Computed values

With r2SCAN+SOC, we obtain for Ag<sub>2</sub>As<sub>3</sub> in #12 (remark: The undoped crystal's own electrons and holes change the coefficient by 10 μV/K or more up to 10¹⁹ per cm³ at 600 K and up to 10²⁰ at 900 K, and the second set's often at heavier doping and lower temperature too. Those values, of which some even have their sign reversed, hang on the gap, and on giving electrons and holes the same relaxation time. r2SCAN usually makes a gap too narrow. HSE06 gives these bands a gap of 0.75 eV) a undoped conductivity over relaxation time (300 K) of 0.0016 ×10¹⁸ per Ω m s, a undoped conductivity over relaxation time (600 K) of 0.25 ×10¹⁸ per Ω m s and a undoped conductivity over relaxation time (900 K) of 1.7 ×10¹⁸ per Ω m s.
With HSE06, we obtain for HfTiNi in #62 a volume of 16.5 Å³/atom.
Calculations on Cr<sub>3</sub>Ir<sub>5</sub> in #38 with r2SCAN yield a Curie temperature of 1060 K, a mean field temperature of 1400 K, a Curie Weiss temperature of -838 K and a magnon bandwidth of 483 meV.
Calculations on perovskite strontium tantalum oxynitride in #140 with r2SCAN yield a volume of 12.9 Å³/atom.